First-principles data

When CsZnScS<sub>3</sub> (Cmcm, orthorhombic) is calculated with r²SCAN+rVV10, harmonic, the minimum optical phonon frequency at q = 0 (r2SCAN, imaginary given as negative) is 47 cm-1, the maximum Γ-point phonon frequency ω<sub>max</sub> (r²SCAN, no non-analytic term correction) is 349 cm-1, the DFT (r2SCAN) frequency of the lowest-lying period-doubling lattice mode (imaginary taken as negative) is 36 cm-1, the r2SCAN most negative phonon frequency (0 if no imaginary modes) is 0 cm-1, the maximum phonon energy ħω_max (r²SCAN) is 367 cm-1 and the phonon DOS centroid (r2SCAN) is 189 cm-1.